DFT results

[PET-MAD-S 1.6 (machine-learned potential)] ThLi₂K₂O₄ (C2/m, monoclinic): cell volume = 289.2 Å³, number of atoms in the cell = 18
[rVV10] rucklidgeite (Bi₂PbTe₄): cell volume (hexagonal axes, 21 atoms) = 757.6 Å³
[DFT (PBE)] cubic SrTiO3 (Pm-3m): cell volume = 61.27 Å³, number of atoms in the cell = 5
[r2SCAN meta-GGA] Ir₅MgB₃ (Imm2, orthorhombic): cell volume (Z = 2) = 227.5 Å³
[DFT (PBEsol)] Sn₃HfS₈ (P2, monoclinic): cell volume = 263.2 Å³, number of atoms in the cell = 12
[r2SCAN meta-GGA] Bi₃Rh₂Ca₃ (Cmcm, orthorhombic): cell volume (Z = 4) = 816.6 Å³
[HSE06 hybrid DFT] TaV₂C₂ (C2/c, monoclinic): cell volume (Z = 4) = 219.2 Å³
[optB88-vdW] tellurium-I: cell volume = 103.9 Å³, number of atoms in the cell = 3
[DFT (PBE)] HfTaO₆B (P2₁, monoclinic): cell volume (Z = 2) = 214.2 Å³
[LAK] Ta (Im-3m): cell volume = 38.02 Å³, number of atoms in the cell = 2, volume per atom = 19.01 Å³
[r2SCAN meta-GGA] TiHfC₂ (P4/mmm, tetragonal): cell volume = 45.59 Å³, number of formula units Z = 1
[DFT (PBEsol)] TlKO₂ (P6₃/mmc, hexagonal): cell volume (8 atoms) = 124.6 Å³, volume per atom = 15.58 Å³
[rMS-RPBEl] LaAuZn2Ga (I-4m2): cell volume = 201.2 Å³, number of formula units Z = 2, volume per atom = 20.12 Å³
[r2SCAN meta-GGA] Ti2MoCr3 (P4/mmm) (remark: doubtful: a missing or small moment may come from starting with too little spin, or none): cell volume (6 atoms) = 81.86 Å³, volume per atom = 13.64 Å³
[r2SCAN+rVV10] YScIn2Te4 (P2/m): cell volume = 253.0 Å³, number of formula units Z = 1
[HSE06 hybrid DFT] GaRb₂F₇ (P4/mmm, tetragonal): cell volume (Z = 1) = 180.3 Å³
[HSE06 hybrid DFT] Cd₂TlBO₃BrCl (R3, rhombohedral): cell volume (hexagonal axes, Z = 3) = 706.3 Å³
[DFT-LDA] AgSc₂Si₂ (P4/mbm, tetragonal): cell volume (10 atoms) = 169.0 Å³
[PET-OMat-S (machine-learned potential)] PtPdFe₆ (P4/mmm, tetragonal): cell volume = 103.8 Å³, number of formula units Z = 1
[rVV10] SnSTe (P2₁/m, monoclinic): cell volume (Z = 2) = 182.8 Å³, volume per atom = 30.46 Å³
[DFT (PBEsol)] GaPtTi₄ (I422, tetragonal): cell volume (12 atoms) = 194.8 Å³
[HSE06 hybrid DFT] Li₆AsSb (P6̄m2, hexagonal): cell volume = 141.2 Å³, number of formula units Z = 1, volume per atom = 17.65 Å³
[PBE+U] SnFeCsO₄ (Imm2, orthorhombic): cell volume (28 atoms) = 603.7 Å³, volume per atom = 21.56 Å³
[r2SCAN+D4] BiYLi₂I₆ (P2₁/m, monoclinic): cell volume = 772.2 Å³, number of formula units Z = 2
[r2SCAN+U] NiK₃Cl₅ (P6₃/mcm, hexagonal): cell volume = 451.6 Å³, number of atoms in the cell = 18
[r2SCAN meta-GGA] Ca4Nb2O9 (P-3c1): cell volume (30 atoms) = 403.2 Å³
[MACE-MPA-0 (machine-learned potential)] Na₅Ba₃Cs₄ (Amm2, orthorhombic) (remark: doubtful: it relaxed to a cell whose proportions differ from the given one's by over 8%): cell volume = 1650 Å³, number of atoms in the cell = 24, volume per atom = 68.75 Å³
[r2SCAN meta-GGA] Ga₄Ru₅Mo (P4/mmm, tetragonal): cell volume (Z = 1) = 137.2 Å³
[vdW-DF-cx] B2 HgLa: cell volume (Z = 1) = 56.47 Å³
[PET-OMat-S (machine-learned potential)] Pd₂CoSi₆ (P3̄m1, trigonal): cell volume = 135.2 Å³, number of atoms in the cell = 9
[r2SCAN+rVV10] GaCd₃Sb₃ (P2₁/c, monoclinic): cell volume = 796.0 Å³, number of formula units Z = 4
[r2SCAN meta-GGA] PtCo₈Nb₃ (P3m1, trigonal): cell volume (12 atoms) = 152.7 Å³